Simulation summary

CoPdTa (space group Cmcm, orthorhombic) by r²SCAN => volume 14 Å³/atom
Ni17Y2 (space group R-3m, rhombohedral) by r²SCAN => volume 12 Å³/atom